Computed values

At the r²SCAN level, Ca2Au4AlSi3 (P-4m2) shows an interband ε2 (0.5 eV) of 40, an interband ε2 (0.75 eV) of 27, an interband ε2 (1 eV) of 19, an interband ε2 (1.25 eV) of 15, an interband ε2 (1.5 eV) of 12 and an interband ε2 (2 eV) of 10.

According to r²SCAN, Pd2RhSe4 (P-1) has an interband ε2 (3 eV) of 11 and an interband ε2 (5 eV) of 4.8.